Simulation summary

formula, symmetry, system, theory, remark, electronic heat capacity coefficient γ [mJ/(mol K²)], experiment
(100)-oriented CoPt2Zr surface, I4/mmm, 3.9 Å thick, PBEsol+DMFT, -, 36.764, -
HfMgNi4, F-43m, "biaxial ε∥ = -3.6%, (001) plane", PBEsol+DMFT, -, 10.524, -
vanadium sesquisulfide (V2S3), R-3c, -, PBEsol+DMFT, -, 8.325, -
Hf4TiZn5, P4/mmm, "(101) surface, 6.3 Å film", PBEsol+DMFT, -, 22.27, -
As2CaNiV, I-4m2, constrained to the SrVNiAs2 lattice, PBEsol+DMFT, -, 35.985, -
V2Se3, R-3c, -, PBEsol+DMFT, not the ground state, 28.090, -
NiPt, P2/m, uniaxial [001] strain of +1%, PBEsol+DMFT, -, 16.136, "unstrained Pt0.5Ni0.5 (alloy, disordered fcc, Fm-3m): Sommerfeld coefficient = 12.81 mJ/(mol K²) (polycrystal, disordered, low-temperature specific heat)"
InNV2, P63/mmc, constrained to the Ti2InN lattice, PBEsol+DMFT, -, 12.640, -
Al2Ni8P, Immm, -, PBEsol+DMFT, -, 20.77, -
HfN3Ti2, P21/m, -, PBEsol+DMFT, -, 5.610, -
iron monosilicide (FeSi), P21/c, -, PBEsol+DMFT, -, 9.706, "FeSi (cubic, P213): Sommerfeld coefficient = 5.1 mJ/(mol K²) (linear term below 0.1 K, from defect-induced carriers)"
InRhCo2C, P4/mmm, -, PBEsol+DMFT, -, 9.655, -
Hf2FeGe, Cmcm, -, PBEsol+DMFT, -, 9.252, -
Nb5Mn4Ru, P4/mmm, "(110) surface, 4.3 Å film", PBEsol+DMFT, -, 57.26, -
IrNi5, Cmmm, -, PBEsol+DMFT, -, 40.332, -
(100)-oriented CFe2Si2Zr2 surface, C2/m, 7.9 Å thick, PBEsol+DMFT, -, 35.553, -